DFT results

At the r2SCAN+rVV10 with HSE06 band edges level, a Li_Zn center in ZnAlSbTe (R3m) shows a transition level above valence band (0/-1) of 0.05 eV and a transition level below conduction band (0/-1) of 2.00 eV. According to r²SCAN, S on O's site in amorphous Nb2O5 (mean over sites) (remark: the same calculation in HSE06 failed its lab check; a learned potential made the glass) has a transition level above valence band (+2/+1) of 2.48 eV, a transition level above valence band (+1/0) of 1.25 eV, a transition level above valence band (0/-1) of 3.15 eV and a transition level above valence band (+2/0) of 1.86 eV. At the HSE level, Mg on Cu's site in CuGa2AsTe2 (I-4m2) shows a transition level above valence band (+1/0) of 0.94 eV and a transition level below conduction band (+1/0) of 0.00 eV. According to r2SCAN+rVV10 with HSE06 band edges, Sn on K's site in K3PaSn2S6 (C2/m) (site 4g at 0 0.32 0) (remark: further charges may be stable) has a transition level above valence band (+1/0) of 1.50 eV and a transition level below conduction band (+1/0) of 0.56 eV. At the HSE level, Fe on Mo's site in 2H-MoSe2 (P63/mmc) (remark: The perfect crystal gains by a distortion that a defect or a carrier set off in another calculation, so it is probably unstable at 0 K, and these numbers are for the undistorted form) shows a transition level above valence band (+1/0) of 0.26 eV, a transition level below conduction band (+1/0) of 1.22 eV, a transition level above valence band (0/-1) of 0.81 eV, a transition level below conduction band (0/-1) of 0.67 eV, a transition level above valence band (-1/-2) of 0.99 eV and a transition level below conduction band (-1/-2) of 0.49 eV. According to PBE0, H_i-Zr_Al in wurtzite aluminium nitride has a transition level above valence band (+2/0) of 2.79 eV and a transition level above valence band (0/-1) of 5.50 eV. According to r2SCAN with HSE06 band edges, a W_Sb center in Ba2DySbO6 (Fm-3m) (remark: further charges may be stable; 4f levels left out) has a transition level above valence band (0/-1) of 4.50 eV. At the r²SCAN level, a Li_Si center in amorphous SiN1.333 (avg. over sites) (remark: the same calculation in HSE06 failed its lab check in oxides; a learned potential made the glass) shows a transition level above valence band (-1/-2) of 1.47 eV, a transition level above valence band (-2/-3) of 1.82 eV and a transition level above valence band (-1/-3) of 1.65 eV. At the HSE level, a V_O center in iodosyl sulfate (SI2O6) (C2/c) (Wyckoff position 8f (0.22, 0.49, 0.14)) shows a transition level above valence band (0/-1) of 2.03 eV, a transition level below conduction band (0/-1) of 1.06 eV, a transition level above valence band (-1/-2) of 2.57 eV and a transition level below conduction band (-1/-2) of 0.51 eV. According to r2SCAN with HSE06 band edges, an As_Ge center in diamond-cubic germanium (Fd-3m) (remark: further charges may be stable) has a transition level above valence band (+1/0) of 0.76 eV and a transition level below conduction band (+1/0) of 0.00 eV. Experimentally, Ge (Fd-3m) has a defect level below the conduction band of 0.014 eV (for As, donor, ground state) and a defect level below the conduction band of 0.013 eV (for As, shallow donor). At the PBE0 level, F_O-C_O in beta-gallia (C2/m) (remark: C_O–F_O(+6) may not be converged; C_O–F_O(+5) may not be converged) shows a transition level above valence band (+6/+5) of 0.85 eV. According to HSE, a Se_Cd center in Cd4TeSe3 (Pmm2) (crystallographic site 1a located at 0, 0, 0) has a transition level above valence band (+2/+1) of 0.05 eV, a transition level below conduction band (+2/+1) of 1.23 eV, a transition level above valence band (+1/0) of 0.29 eV and a transition level below conduction band (+1/0) of 0.99 eV.